## trigonal LiCoO2 (space group P-3m1)
r2SCAN+U results
conventional cell volume: 32.40 Å³
number of formula units Z: 1
volume per atom: 8.100 Å³

## orthorhombic PdAg3 (space group Pmm2)
r2SCAN results
unit-cell volume (4 atoms): 66.48 Å³

## TiGe2 (space group I4/mmm)
rMS-RPBEl results
conventional cell volume (Z = 2): 96.50 Å³

## rhombohedral YInSe2 (space group R3m)
vdW-DF3-opt2 results
unit cell volume (hexagonal axes): 338.3 Å³
number of atoms in the cell: 12

## orthorhombic Ca2Ni6CuAg3 (space group Imm2)
r2SCAN results
cell volume V (24 atoms): 371.2 Å³

## tetragonal WMoO6 (space group P4mm)
MACE-MPA-0 (machine-learned potential) results
volume of the unit cell: 116.6 Å³
number of formula units Z: 1
volume per atom: 14.58 Å³

## hexagonal ScSb (space group P6_3/mmc)
r2SCAN results
unit cell volume (Z = 4): 206.0 Å³

## cubic Ta2CrMn (space group Fm-3m)
r2SCAN results
unit cell volume (Z = 4): 229.8 Å³

## cubic Zn3Sb4O6F6 (space group I-43m)
r2SCAN results
volume of the unit cell (Z = 2): 544.5 Å³

## Ge3Si (space group Cm)
GFN1-xTB (tight binding) results
unit cell volume: 569.4 Å³
number of atoms in the cell: 24

## monoclinic RbMnO2 (space group P2_1/m)
r2SCAN+U+rVV10 results
volume of the conventional unit cell (8 atoms): 123.0 Å³

## rhombohedral CsGeCl3 (space group R3m)
PBEsol results
volume of the unit cell (hexagonal axes): 446.8 Å³
number of formula units Z: 3

## orthorhombic Hf3NbN4 (space group Pmmm)
MACE-MPA-0 (machine-learned potential) results
unit cell volume: 92.45 Å³
number of formula units Z: 1

## trigonal Zr6N (space group P-31m)
PBEsol results
unit cell volume (7 atoms): 139.4 Å³

## trigonal SbSe (space group P-3m1)
r2SCAN+D3(BJ) results
unit-cell volume: 333.6 Å³
number of formula units Z: 6

## Zn2SbNi3O8 (space group R-3m)
PBEsol results
remark: not the ground state
cell volume (hexagonal axes, Z = 3): 443.8 Å³

## trigonal MgCeNi2P2 (space group P-3m1)
LDA results
cell volume: 88.02 Å³
number of atoms in the cell: 6

## rhombohedral In4GaAs4P (space group R3m)
r2SCAN results
cell volume (hexagonal axes): 805.0 Å³
number of atoms in the cell: 30

## trigonal InGaP2 (space group P3m1)
PW91 results
unit cell volume: 95.97 Å³
number of formula units Z: 1

## SnGe5Si2 (space group Amm2)
vdW-DF2 results
unit cell volume (16 atoms): 425.7 Å³
volume per atom: 26.60 Å³

## hexagonal LiSrP (space group P6_3/mmc)
HSE06 results
unit-cell volume (Z = 2): 132.4 Å³

## tetragonal BaSrAg2 (space group P4/nmm)
r2SCAN+rVV10 results
unit cell volume (8 atoms): 280.7 Å³

## trigonal MgHg2SSe2 (space group P3m1)
vdW-DF-cx results
cell volume (Z = 1): 131.8 Å³
volume per atom: 21.96 Å³

## tetragonal Rb2NaLiTe2 (space group P-4m2)
r2SCAN results
unit cell volume (6 atoms): 211.4 Å³

## monoclinic Cs2HgSnS4 (space group C2)
PBEsol results
cell volume (16 atoms): 503.3 Å³

## hexagonal Li6CO (space group P-6m2)
r2SCAN results
unit cell volume: 76.22 Å³
number of atoms in the cell: 8
volume per atom: 9.527 Å³

## monoclinic MoSTe (space group Cm)
r2SCAN+rVV10 results
unit-cell volume: 400.2 Å³
number of formula units Z: 6

## Y3CoZn2 (space group P4/mmm)
r2SCAN results
unit-cell volume: 129.6 Å³
number of atoms in the cell: 6

## tetragonal Mg3RhCu2 (space group P4/mmm)
PET-OMAD-S (machine-learned potential) results
unit-cell volume (Z = 1): 89.61 Å³
volume per atom: 14.94 Å³

## O3-LiVO2
PBE results
cell volume (hexagonal axes, Z = 3): 105.8 Å³
volume per atom: 8.820 Å³

## hexagonal LiFeO2 (space group P6_3mc)
MACE-MPA-0 (machine-learned potential) results
remark: not the ground state
unit cell volume: 78.89 Å³
number of atoms in the cell: 8

## monoclinic Zn2(NH2)F3 (space group Cm)
PBEsol results
volume of the conventional unit cell (16 atoms): 191.2 Å³